Computed values

formula, space group, system, theory, theoretical band gap [eV]
TaNb5C3Se6, Cm, -, HSE03, 0.00
La3Pt2Ga9, Immm, -, r²SCAN, 0.00
BaAuBi, P63/mmc, -, r2SCAN+rVV10, 0.00
Pb5SnS5Se, P3m1, -, HSE12, 0.63
Li4MnOF5, C2/m, -, r2SCAN+U, 2.30
AcPuO5, Immm, -, r2SCAN+U, 1.78
LaInGa, P63/mmc, -, HSE, 0.00
ordered Ta2Ge0.5Si0.5(101) surface, P4/mcc, 3.9 Å thin film, HSE, 0.00
TlHg2MoF6, Immm, -, r2SCAN+U, 1.28
Pb2CdOsO6, P21/c, -, HSE, 0.00
Sc2RuPt, P4/mmm, +1% biaxial strain in the (100) plane, DFT-LDA, 0.00
Rh3InSnS2, R-3m, -, HSE, 0.43
Ti5Pd, Cmmm, +2% uniaxial deformation along [100], r²SCAN, 0.00
ZrCu2Sn, P63/mmc, -, HSE, 0.00
Cu2HgBrCl2I, P1, +1.6% biaxial strain in the (001) plane, HSE, 1.73
rhodium triammine trichloride, P21/m, -, HSE, 4.36
AcTaO4, P21/c, -, HSE, 5.62
Pd8Ga2S, C2/m, -, r²SCAN, 0.00
Sr3Al2HfO9, P-3m1, -, HSE, 0.00
CeMnCl6, C2/m, -, HSE, 1.90
Mg2Cd2Zn3S7, Cm, -, r²SCAN, 2.54
CaZn31O16S16, C2, -, r2SCANh, 2.48
Rb3Tl2PuO6, C2/m, -, HSE, 2.82
Ac2MgSnO6, P21/c, -, HSE, 5.38